DFT results

HSE06 gives electrons in Ba2PrSbO6 (R-3) a S (900 K, doping 1e+18 cm⁻³) of -638 μV K⁻¹, a S (900 K, doping 1e+19 cm⁻³) of -441 μV K⁻¹, a S (900 K, doping 1e+20 cm⁻³) of -254 μV K⁻¹ and a S (900 K, doping 1e+21 cm⁻³) of -99 μV K⁻¹.
r²SCAN gives NdPaN2Se (I4mm) a m*_DOS (electrons) of 2.0 mₑ, a conduction band effective density of states Nc at 300 K of 7e+19 cm^-3, a splitting between the lowest and second-lowest conduction bands of 0.14 eV, an effective mass of holes of 0.81 mₑ, a density of states effective mass of holes of 2.4 mₑ and a valence band effective density of states Nv at 300 K of 9.3e+19 cm^-3.
r2SCAN+U predicts that Rb5Ti2F12 (P1) has an energy above the ground-state hull of 35 meV/atom and a density ρ of 3.41 g cm⁻³.
r²SCAN gives Ti3MoPd (Cmcm) a reflectance at a wavelength of 450 nm of 61 %, a reflectance at a wavelength of 550 nm of 62 %, a reflectance at a wavelength of 633 nm of 64 % and a reflectance at a wavelength of 650 nm of 64 %.
r2SCAN+U gives VP2O7 (P21) (temperature: 300 K) a κL of 3.3 W/(m·K), an isotopically pure κph of 3.3 W/(m·K), a lattice thermal conductivity of a polycrystal with 100 nm grains of 2.7 W/(m·K), a phononic thermal diffusivity of 1.6 mm²/s, a volumetric specific heat at constant volume of 2.05 MJ/(m³ K) and an anharmonic linewidth/frequency (heat-capacity-weighted, %) of 1.8.
r²SCAN predicts that RhPt5 (C2/m) has an ωp of 7.22 eV, a root mean square (RMS) electron velocity on the Fermi surface of 4.90 ×10⁵ m/s, a ρλ of 5.37 ×10⁻¹⁶ Ω m², a smallest intraband plasma frequency of 6.80 eV, a ħω_p (max) of 7.56 eV and a product of bulk resistivity and mean free path (ρ0λ) along the optimal axis of 4.81 ×10⁻¹⁶ Ω m².
LDA predicts that tantalum monosulfide (P63/mmc) has a density of states within about 0.2 eV of the Fermi energy of 0.597 states/eV per atom and an avg. Fermi velocity vF of 6.219 10⁵ m/s.
r2SCAN+rVV10 gives Cs2Mg3SnP4 (Ibam) (remark: no self-trapped carrier was found) an energy gain upon hole self-trapping of 0.00 eV.
r²SCAN predicts that La2ReO5 (I4/m) has an energy above the ground-state hull of 0.0 meV/atom, a cohesive energy of the solid of 6.77 eV atom⁻¹, a density ρ of 7.49 g cm⁻³ and a formation energy per atom including spin-orbit coupling of -3.059 eV atom⁻¹.
r²SCAN gives Pb3HgSe4 (P4/mmm) a ΔHf of -0.51 eV atom⁻¹.
r2SCAN's bands fitted to HSE06's (with spin-orbit coupling) predicts that Zn2AuInTe4 (Pc) (temperature: 300, bands: hse06, carriers: electrons, doping: 19) has an E_CBM − E_VBM of the bands used (HSE06+SOC) of 0.87 eV.
HSE06 gives Ge vacancy in RhGeTe (Pbca) a (−1/0) acceptor level above the valence band of 0.57 eV, a (−1/0) acceptor level below the conduction band of 0.09 eV, a (−2/−1) double acceptor level above the valence band of 0.64 eV and a (−2/−1) double acceptor level below the conduction band of 0.03 eV.
r²SCAN gives La6WO12 (R-3) (temperature: 300 K) a force from third-order IFCs as % of that from second-order IFCs at classical thermal displacements of 15, a percentage share of four-phonon interactions in the scattering of heat-conducting phonons of 6 and a coherence contribution to lattice thermal conductivity in percent of 12.
HSE06 + spin-orbit coupling gives holes in Ag2GeP2 (I-42d) a S (900 K, doping 1e+18 cm⁻³) of 5 μV K⁻¹, a S (900 K, doping 1e+19 cm⁻³) of 142 μV K⁻¹ and a S (900 K, doping 1e+20 cm⁻³) of 103 μV K⁻¹.
r2SCAN + spin-orbit coupling predicts that Fe4CoSiB2 (I4/mcm) has a Co orbital moment for magnetization along the c axis of 0.068 Bohr magnetons and a Co orbital moment for magnetization along the a axis of 0.066 Bohr magnetons.
r2SCAN+rVV10 shifted to the HSE06 gap predicts that CuPuCl4 (C2/c) has a photon energy at which the direct absorption coefficient reaches 1 μm⁻¹ of 3.09 eV, a computed absorption onset energy minus bandgap of 0.08 eV, a photon energy at which the direct absorption coefficient reaches 10 μm⁻¹ of 4.04 eV, an α at 589 nm (direct transitions only) of 0.00 per μm and a photovoltaic efficiency limit of a 0.5 μm film from direct optical transitions of 3.4 %.